With r²SCAN+rVV10, we obtain for laitakarite (Bi$_{4}$Se$_{3}$) a net magnetic moment per formula unit of 0.00 μB.
Calculations on Na3BO3 (R-3c) with r2SCAN yield a net magnetic moment per formula unit of 0.00 μB.
With r2SCAN, we obtain for Sr6VO8 (Fm-3m) (remark: the magnetic order is undecided) a total magnetic moment of 0.00 μB per formula unit.
With r2SCAN, we obtain for Cu$_{2}$Ga$_{2}$O$_{5}$ (P$\bar{1}$, #2) a total spin moment of 0.00 μB/formula unit.
Calculations on YOs$_{2}$B$_{3}$ (Cmcm, #63) with r2SCAN yield a total magnetic moment of 0.00 μB per formula unit.
Calculations on NiRhSi$_{2}$ (Pmn2$_{1}$, #31) with r2SCAN yield a total magnetic moment per formula unit of 0.00 μB.
With r2SCAN, we obtain for Ti$_{2}$Fe$_{3}$Ir (P6$_{3}$/mmc, #194) a net magnetic moment of 5.35 μB/formula unit.
With optB86b-vdW, we obtain for Sc$_{5}$Pb$_{3}$ (P6$_{3}$/mcm, #193) a net moment of 0.00 μB per formula unit.
With r2SCAN, we obtain for BaGa$_{2}$Se$_{4}$ (Cccm, #66) a net moment of 0.00 μB per formula unit.
With PBEsol, we obtain for Mn$_{2}$RuSi (Pmmm, #47) (remark: doubtful; another spin order may be lower) a total spin moment of 2.01 μB/formula unit.
With r2SCAN, we obtain for MoNiIrSi$_{2}$ (Pm, #6) (remark: the magnetic order is undecided) a net magnetic moment of 0.00 μB/formula unit.
Calculations on LiAgBr$_{2}$ (P$\bar{4}$m2, #115) with r²SCAN+rVV10 yield a total spin moment per formula unit of 0.00 μB.